Simulation summary

Crystal  Symmetry  Functional  net magnetization [μ_B/atom]
Cu3PdO6  P2/m  DFT (r2SCAN)  0.24
PuNbO4  C2/c, #15  DFT (r2SCAN)  0.00